First-principles data

Compound  Symmetry  System  measured  Method  Remark  Result
Ni2 P2 Sr1  I4/mmm, tetragonal  -  -  DFT-r2SCAN  -  vibrational entropy (50 K) 14.5 J/(mol K); vibrational entropy (100 K) 49.5 J/(mol K); vibrational entropy (200 K) 110.0 J/(mol K); vibrational entropy (298 K) 153.5 J/(mol K); vibrational entropy (600 K) 236.5 J/(mol K); vibrational entropy (1000 K) 299.5 J/(mol K)
Co1 Cu1 Ga1 Hf1  F-43m, cubic  -  -  DFT-r2SCAN  -  energy above hull 86 meV/atom; cohesive energy 4.77 eV/atom; states at Fermi level 0.29 per eV per atom; unenhanced Sommerfeld coefficient 2.76 mJ/(mol K²); density 10.84 g/cm³; formation energy with spin-orbit coupling -0.317 eV/atom
VMo2  C2/m  -  -  DFT-r2SCAN  -  energy above hull 8 meV/atom; cohesive energy 5.43 eV/atom; states at Fermi level 0.54 per eV per atom; unenhanced Sommerfeld coefficient 3.81 mJ/(mol K²); density 9.09 g/cm³
Mo1 Zn1 Zr1  R-3m, rhombohedral  -  -  DFT-r2SCAN  -  energy above hull 84 meV/atom; cohesive energy 4.43 eV/atom; states at Fermi level 0.68 per eV per atom; unenhanced Sommerfeld coefficient 4.83 mJ/(mol K²); density 7.96 g/cm³
CaLa2Sn9  P4/mmm  -  -  DFT-r2SCAN  -  energy above hull 19 meV/atom; cohesive energy 3.77 eV/atom; states at Fermi level 0.56 per eV per atom; unenhanced Sommerfeld coefficient 15.7 mJ/(mol K²); density 7.03 g/cm³; formation energy with spin-orbit coupling -0.492 eV/atom
Al2 N3 Y1  Cmc21, orthorhombic  -  -  DFT-r2SCAN  -  isochoric heat capacity (50 K) 10.2 J/(mol K); isochoric heat capacity (100 K) 30.6 J/(mol K); isochoric heat capacity (200 K) 72.6 J/(mol K); isochoric heat capacity (298 K) 100.8 J/(mol K); isochoric heat capacity (600 K) 133.8 J/(mol K); isochoric heat capacity (1000 K) 143.4 J/(mol K)
a-C53H47 (density 1.715 g/cm³)  -  -  -  r²SCAN+rVV10  a learned potential made the glass  vibrational entropy at 300 K 0.642 k_B per atom; zero-point energy 235 meV/atom
Mg2 Rh4 Si3  Cmce, orthorhombic  -  -  DFT-r2SCAN  -  energy above hull 42 meV/atom; cohesive energy 5.11 eV/atom; states at Fermi level 0.40 per eV per atom; unenhanced Sommerfeld coefficient 8.46 mJ/(mol K²); density 6.87 g/cm³
Au1 Cl6 Na1 Sn2  Pa-3, cubic  -  -  a learned potential, harmonic, at constant volume, without any electrons' part, on a structure that the potential relaxed and DFT didn't  -  harmonic heat capacity at 298 K by a learned potential 235 J/(mol K)
SiO2  C2221  at 4 GPa  SiO2 (amorphous, fused quartz fiber) at ambient pressure: linear thermal expansion coefficient 0.5 10⁻⁶/K; SiO2 (quartz, P3121) at ambient pressure: heat capacity 42.6 J/(mol K); SiO2 (α-quartz, P3121) at ambient pressure: Grüneisen parameter 0.69 (single crystal, 298 K); SiO2 (γ-tridymite) at ambient pressure: standard entropy 10.4 cal/(mol K) (298 K, low-temperature form, below 390 K)  PET-OMAD-S (machine-learned potential)  -  lowest optical phonon at the zone centre (negative if imaginary) 55.15 cm⁻¹; mean linear thermal expansion coefficient at 300 K 10.13 10⁻⁶/K; mean Grüneisen parameter at 300 K 0.565; heat capacity at constant pressure at 300 K 45.03 J/(mol K); entropy at 298.15 K 44.67 J/(mol K)
Cu5 Mn1  Cmmm, orthorhombic  -  -  DFT-r2SCAN  -  energy above hull 25 meV/atom; cohesive energy 3.79 eV/atom; states at Fermi level 0.34 per eV per atom; unenhanced Sommerfeld coefficient 4.80 mJ/(mol K²); density 8.58 g/cm³
Cu6 Ta1 V1 Zn4  I4/mmm, tetragonal  5 GPa  -  PBEsol+DMFT  -  electronic heat capacity coefficient γ 15.20 mJ/(mol K²)
Heusler Pd2HfAl  Fm-3m  -  -  r²SCAN, harmonic, at constant volume  -  harmonic heat capacity at 298 K by r2SCAN 95.6 J/(mol K)
Ba1 La2 O5 Sc1  Immm, orthorhombic  -  -  DFT-r2SCAN  -  energy above hull 58 meV/atom; cohesive energy 6.55 eV/atom; states at Fermi level 0.16 per eV per atom; unenhanced Sommerfeld coefficient 3.33 mJ/(mol K²); density 6.16 g/cm³
Co77Ta16B7 metallic glass  -  -  -  DFT-r2SCAN  a learned potential made the glass  vibrational entropy at 300 K 3.58 k_B per atom; zero-point energy 38.7 meV/atom
Ag2 Al1 F6  P21/c, monoclinic  -  -  DFT-r2SCAN  -  energy above hull 42 meV/atom; cohesive energy 4.01 eV/atom; states at Fermi level 0.19 per eV per atom; unenhanced Sommerfeld coefficient 3.96 mJ/(mol K²); density 4.69 g/cm³